First-principles data

We ran HSE06 on S_N substitutional defect at the interface between Pt(311) and GaN(101̄0) (2.02×10¹⁴/cm²) (remark: a lone dopant may differ; an idealized interface; the same calculation in r2SCAN failed its lab check on Si and Ge) and found that its shift of the electron barrier (doped less clean) is -0.59 eV.
When interfacial aluminum impurity on silicon lattice sites, epitaxial CoSi₂(111) on Si(111), type A (1.95×10¹⁴/cm²) is calculated with r²SCAN (remark: an idealized interface; this method failed its lab check), the shift of the electron barrier (doped less clean) is -0.07 eV.